DFT results

Calculations on LaPdP (P-6m2) with r²SCAN yield a ρλ along the worst axis of 47.4 ×10⁻¹⁶ Ω m².
With r²SCAN, we obtain for Ca5Zn6 (Cmmm) a single-crystal elastic constant C11 of 58.4 GPa, a single-crystal elastic constant C12 of 35.8 GPa, a single-crystal elastic constant C13 of 32.1 GPa, a single-crystal elastic constant C22 of 49.8 GPa, a single-crystal elastic constant C23 of 26.7 GPa and a single-crystal elastic constant C33 of 40.4 GPa.
Calculations on HfMnPd6 (P4/mmm) with r²SCAN yield a net spin moment of 0.57 μB per atom.
With r²SCAN, we obtain for MgAl2 (P63/mmc) a Bader partial charge averaged over Mg sites of 1.53 e and a Bader partial charge averaged over Al sites of -0.77 e.
Calculations on Cs2Li2PuO4 (C2/m) with r2SCAN shifted to the HSE06 gap yield a static refractive index n(0) of 1.87, an optical permittivity ε_opt of 3.50, an optical constant n at 589 nm of 1.90, an optical anisotropy Δn in the long-wavelength limit of 0.069, a birefringence Δn at 589 nm of 0.077 and a νd of 38.
Calculations on calcium iridate (Pnma) (at 600 kelvin) with r²SCAN yield a lattice heat conductivity of 4.0 W/(m·K), a lattice thermal conductivity κl in the absence of isotopic disorder of 4.0 W/(m·K), a polycrystalline lattice thermal conductivity (100 nm grain size) of 3.3 W/(m·K), a phonon thermal diffusivity of 1.2 mm²/s, a volumetric heat capacity at constant volume of 3.40 MJ/(m³ K) and a heat-capacity-weighted anharmonic linewidth (% of frequency) of 4.2.
Calculations on VFeGa (I4mm) with r2SCAN+rVV10 yield a theoretical bandgap of 0.00 eV.
Calculations on ordered Ge0.375Si0.625 (R3m) with r²SCAN yield a cell volume per atom of 21.1 Å³ per atom.
Calculations on Ag3C (P6322) with PET-OMat-S (machine-learned potential) (remark: without LO-TO splitting) yield a top zone-centre optical mode of 467 cm-1.
With PBEsol+DMFT, we obtain for MoPt6Ni5 (Immm) a maximum dynamically screened moment of a d shell in the paramagnetic state of 0.410 μ_B, a largest instantaneous d-shell magnetic moment of 1.780 μ_B and an effective mass enhancement of 1.657.
Calculations on Sc3As2 (Pnma) with r²SCAN yield a Js of 0.094 T and an electron spin polarisation at εF of -4 %.
Calculations on Ag5Al2 (C2/c) with r²SCAN yield an E_form of -0.04 eV atom⁻¹.
With r2SCAN with HSE06 band edges, we obtain for Sn on In's site in Sc2In4O9 (P-3c1) (site 4d at 1/3 2/3 0.31) an ε(+/0) − Ev of 3.99 eV and a donor ionization energy (+/0) of 0.02 eV.
Calculations on SrGeO3/K0.5Na0.5Ta0.25Nb0.75O3 on SrTiO3(001) with a dielectric-dependent hybrid + SOC yield a VBO (first layer relative to the second layer) of 0.202 eV, a theoretical Eg(first layer) of 2.206 eV and a theoretical Eg(second layer) of 3.276 eV.
With r2SCAN+rVV10, we obtain for amorphous In68Sn26W6 oxide (remark: a learned potential made the glass; this method failed its lab check; its conductivities tend to be low) an Allen–Feldman thermal conductivity κAF at 300 K of 0.763 W/(m·K) and a thermal diffusivity (300 K) of 0.311 mm²/s.
With r2SCAN+rVV10, we obtain for CsCeS2Cl (P21/m) an effective mass of holes in the a direction of 1.7 mₑ and an effective mass of holes in the b direction of 4.4 mₑ.